Calculated properties

* Al3B2As5 (R3m): PET-OMat-S (machine-learned potential) unit cell volume (hexagonal axes, Z = 3) 589.6 Å³, volume per atom 19.65 Å³
* Hf2Zr2PtCu intermetallic (Pm): MACE-MPA-0 (machine-learned potential) unit cell volume 116.8 Å³, number of formula units Z 1
* Y3RhZn2 intermetallic (P4/mmm): MACE-MPA-0 (machine-learned potential) unit cell volume (6 atoms) 131.7 Å³
* WMoN2 (tungsten molybdenum nitride) (P63/mmc): PET-OMat-S (machine-learned potential) unit cell volume 81.36 Å³, number of atoms in the cell 8
* YZnSn intermetallic (P63/mmc): DFT-r2SCAN unit cell volume (12 atoms) 277.7 Å³
* YBiTeSe2 (R3m): r2SCAN+rVV10 unit cell volume (hexagonal axes) 453.3 Å³, number of atoms in the cell 15
* TiVO4 (P21/c): DFT-PBE unit cell volume 123.9 Å³, number of formula units Z 2, volume per atom 10.32 Å³
* ZrSnO4 (P-3m1): PBE+D3(BJ) unit cell volume 83.38 Å³, number of formula units Z 1, volume per atom 13.90 Å³
* MgGeSbAs (I212121): DFT-r2SCAN unit cell volume 445.6 Å³, number of atoms in the cell 16
* HgTe (mercury telluride) (F-43m): DFT (LDA) unit cell volume (Z = 4) 268.8 Å³
* PtAl4Si (platinum aluminum silicide) (P4/mmm): DFT (LDA) unit cell volume 101.7 Å³, number of atoms in the cell 6
* Hf3Ta5V4 intermetallic (I4mm): DFT-HSE06 unit cell volume 424.0 Å³, number of atoms in the cell 24, volume per atom 17.67 Å³
* Sr2SnZrO6 (Amm2): DFT-PBE unit cell volume 284.7 Å³, number of formula units Z 2
* MnNiSn (P63/mmc): DFT-PBEsol unit cell volume 86.24 Å³, number of atoms in the cell 6, volume per atom 14.37 Å³
* CoIr3Sb4Te4 (R3): LDA+U unit cell volume (hexagonal axes, 36 atoms) 757.9 Å³, volume per atom 21.05 Å³
* InAl7N8 (indium aluminum nitride) (P3m1): DFT-PBE unit cell volume 180.1 Å³, number of atoms in the cell 16
* La2NiAlO6 (P4/mmm): MACE-MPA-0 (machine-learned potential) unit cell volume 113.8 Å³, number of formula units Z 1
* GaY2N3 (gallium yttrium nitride) (P3m1): DFT-PBEsol unit cell volume 187.8 Å³, number of atoms in the cell 12
* ScHf2N (scandium hafnium nitride) (P2/m): DFT-r2SCAN unit cell volume 273.8 Å³, number of atoms in the cell 16
* CaGeN2 (I-42d): DFT-r2SCAN unit cell volume 210.2 Å³, number of formula units Z 4
* zincblende BSb: revPBE unit cell volume 148.9 Å³, number of formula units Z 4
* LuRh3Tl2 intermetallic (P-3m1): DFT-r2SCAN unit cell volume 106.1 Å³, number of atoms in the cell 6
* K3InAl4Te8 (Cc): DFT-r2SCAN unit cell volume (64 atoms) 2294 Å³
* Hf2IrSi2 (hafnium iridium silicide) (Immm): r2SCAN+rVV10 unit cell volume 161.2 Å³, number of formula units Z 2
* MnFe3In3GaO12 (Cmcm): r2SCAN+U unit cell volume (Z = 4) 913.6 Å³, volume per atom 11.42 Å³
* Pd2Cu3In3 (P-62m): SOGGA11 unit cell volume 141.5 Å³, number of formula units Z 1
* RbTl2VSe4 (rubidium thallium vanadium selenide) (I-42m): r2SCAN+rVV10 unit cell volume (Z = 2) 482.4 Å³
* Sr2ZnF6 (I4/mmm): SevenNet-l3i5 (machine-learned potential) unit cell volume (Z = 2) 260.1 Å³, volume per atom 14.45 Å³
* NaIn3Sb2Te2 (P-4m2): DFT-PBEsol unit cell volume 291.0 Å³, number of atoms in the cell 8
* Bi2PoTe2 (R-3m): rev-vdW-DF2 unit cell volume (hexagonal axes, 15 atoms) 534.3 Å³
* FeNi5Ga2 intermetallic (I4/mmm): HSEsol (remark: doubtful: it relaxed to a cell whose proportions differ from the given one's by over 8%) unit cell volume (Z = 2) 182.3 Å³
* Tl3CeSb2S6 (C2/m): r2SCAN+rVV10 unit cell volume 632.6 Å³, number of atoms in the cell 24